Calculated properties

- Ca2BeN2 (I4/mmm), on the lattice of Sr2BeN2: HSE06 theoretical energy band gap 1.62 eV
- GaMg2PN4 (Pmn21, orthorhombic), V_N, site 4b at 0.22 0.81 0.09: r2SCAN with HSE06 band edges (remark: further charges may be stable) emission bandwidth at 300 K for hole capture by a center of charge 0 0.54 eV
- ZnPtNb (Immm, orthorhombic): r2SCAN unscreened Drude plasma frequency ħω_p 4.26 eV, smallest principal value of unscreened ħω_p 3.09 eV, lowest plasmon frequency 14.77 eV, negative of the ratio of the real to the imaginary part of the permittivity at 633 nm 0.19, total solar absorptance of an opaque surface 39 %, light transmittance τ_v of a 10 nm layer 16 %
- BCl (P42/nmc, tetragonal), at 1.5 GPa: rVV10 lowest optical-branch frequency at the BZ center (negative for an imaginary mode) 24.99 1/cm
- Na2MnSiO4 (Pc): r2SCAN+U shifted to the HSE06 gap refractive index (589 nm, 23° from c) 1.62, refractive index n at 14° from [100] (λ = 589 nm) 1.63, index of refraction along b at a wavelength of 589 nm 1.63
- SiBr3 (R-3, rhombohedral): HSE06+D3 theoretical lowest direct bandgap 5.366 eV, G_H 2.48 GPa, VRH Young's modulus 6.27 GPa, elastic stiffness c11 9.13 GPa, elastic stiffness c12 2.61 GPa, elastic stiffness c13 1.28 GPa
- Bi4Ba3Li4 (Immm, orthorhombic): r2SCAN+rVV10 partial DOS of Ba 5d states at E_F per eV and Ba atom 0.11, partial DOS of Bi 6s states at E_F per eV and Bi atom 0.007, partial DOS of Bi 6p states at E_F per eV and Bi atom 0.27
- Al4GeO8 (C2/m): PBEsol bulk modulus B_0 180 GPa
- ferroelectric orthorhombic HfO2, Se_O, site 4a at 0.13 0.43 0.36, in the growth that favours it most: r2SCAN with HSE06 band edges (remark: further charges may be stable) formation energy with the Fermi level at midgap 3.45 eV
- Ti4AuSbN2 (P-6m2): r2SCAN absorption cross section per particle volume (C_abs/V) for a small sphere immersed in water, 400 to 700 nm 17 μm²/μm³, absorption cross section per particle volume (C_abs/V) for a small sphere immersed in water, 700 to 1350 nm 4.7 μm²/μm³
- CuCaP2O7 (P21/c, monoclinic), (001) surface plane, O-terminated, with Ca beneath: r2SCAN theoretical surface electronic gap 1.24 eV
- NiRhF6 (P312): TPSS magnetic moment 0.38 μ_B/atom
- SnFe3Nb2 (P63/mmc, hexagonal): r2SCAN ε″ (interband, 0.5 eV) 102, ε″ (interband, 0.75 eV) 61, ε″ (interband, 1 eV) 41, ε″ (interband, 1.25 eV) 33, ε″ (interband, 1.5 eV) 29, ε″ (interband, 2 eV) 23
- HfAgNaCl6 (P-31c, trigonal): r2SCAN+rVV10 shifted to the HSE06 gap E_onset (direct absorption, α = 1/μm) 4.51 eV, theoretical offset of the absorption onset above the band gap 0.06 eV, E_onset (direct absorption, α = 10/μm) 4.55 eV, linear absorption coefficient (direct transitions, 589 nm) 0.00 per μm, ideal solar cell efficiency for a 0.5 μm thick absorber with direct absorption only 0.0 %
- amorphous tin aluminum indium oxide (Al/(Sn+Al+In) = 0.35, In/(Sn+Al+In) = 0.21): r2SCAN+rVV10 (remark: a learned potential made the glass) density ρ 5.61 g cm⁻³
- AlGaSe3 (Cc, monoclinic), (010) surface plane, AlSe2-terminated, with Ga2Se2 beneath: r2SCAN+rVV10 surface energy per unit area 0.58 J/m2
- P-4m2 InGaP2(001) [zincblende (100)] on I4/mmm Sr4As2O(001): r2SCAN+rVV10 shortest distance across the interface 2.60 Å
- Cu2GaCrO4 (P-3m1), (01-11) surface, ending in half a plane of O over half a plane of CuO, half a plane of Ga, half a plane of CuO, half a plane of O and Cr, from the bulk band edges: r2SCAN+U VBM depth below vacuum 5.34 eV
- Ba4AsTe3 (Pm-3m), on the lattice of Ba4AsSe3: r2SCAN theoretical energy band gap 0.00 eV
- CdTe(111)B (F-43m)/GaPO4(0001) (P3121) interface: r2SCAN+rVV10 shortest distance across the interface 2.19 Å
- IrNb (Pmma, orthorhombic), Fe_Nb (site 2 of 2), 1 in 12: HSE06 average DOS within approximately ±0.4 eV of the Fermi level 0.591 states/eV per atom, electron spin polarization in an energy window around E_F -3.56 %, highest spin magnetic moment among all atomic sites 3.333 μ_B
- Ti9ZnS16 (Pc, monoclinic): r2SCAN magnetic moment 0.00 μ_B/atom
- Zn7Ba2Ge (P-4m2, tetragonal), on the lattice of Ba2Zn7Cd: r2SCAN average DOS within approximately ±0.2 eV of the Fermi level 0.637 states/eV per atom
- RhHg2Na3O6 (C2/m, monoclinic): r2SCAN E_above_hull 59 meV atom⁻¹, cohesion energy 3.23 eV/atom, density ρ 7.25 g cm⁻³, energy of formation including the spin-orbit interaction -1.006 eV/atom
- In6Sr3Ba2 (P-6m2, hexagonal): r2SCAN C11 52.6 GPa, C12 20.1 GPa, C13 16.8 GPa, C33 60.4 GPa, C44 12.2 GPa
- UTl4Se5 (I4/m, tetragonal): r2SCAN shifted to the HSE06 gap with spin–orbit coupling refractive index n (λ → ∞) 3.27, electronic part of the relative permittivity (ε_el) 10.7, refractive index at a wavelength of 589 nm 3.73, long-wavelength birefringence 0.047, Δn at 589 nm 0.108, E_onset (direct absorption, α = 1/μm) 1.33 eV
- Pt2SbTe2 (P63/mmc, hexagonal): r2SCAN+rVV10 density of states at the Fermi level 0.34 per eV per atom
- Mn3Fe2Co2 (Cm): MEAM (force field) bulk modulus B_0 161 GPa
- beta-Fe2O3: LAK (remark: doubtful: it includes the strain energy of another functional's geometry) E_form -1.77 eV/atom [expt.: Fe2O3 (α, R-3c): formation enthalpy = -824.2 kJ/mol (298 K)]
- amorphous Si-Ge-O (cation ratio Si:Ge = 73:27): r2SCAN+rVV10 (remark: a learned potential made the glass; the cells have voids) constant-volume specific heat (harmonic approximation, 100 K) 0.242 J/g·K, constant-volume specific heat (harmonic approximation, 150 K) 0.371 J/g·K, constant-volume specific heat (harmonic approximation, 200 K) 0.478 J/g·K, constant-volume specific heat (harmonic approximation, 250 K) 0.566 J/g·K, constant-volume specific heat (harmonic approximation, 300 K) 0.641 J/g·K, constant-volume specific heat (harmonic approximation, 400 K) 0.752 J/g·K
- ZnAg5 (P-62m, hexagonal): r2SCAN 4d-projected electron count per Ag site in the occupied bands 9.9, silver 4d band centre (filled states only, Fermi level at zero) -4.90 eV, 3d-projected electron count per Zn site in the occupied bands 10, zinc 3d band centre (filled states only, Fermi level at zero) -7.62 eV
- ZnAgSr2N (P21/m, monoclinic): r2SCAN ρλ product along the least favorable axis 83.1 ×10⁻¹⁶ Ω m²